1. FeSi3 in P2_1/m, monoclinic, (0 1 0)-oriented surface, nonmagnetic calculation: DFT-r2SCAN vacuum work function 4.84 eV
2. Zr3O in P6_322, hexagonal, (0001)-oriented surface, terminated by 3 Zr, with O beneath: DFT-r2SCAN vacuum work function 4.30 eV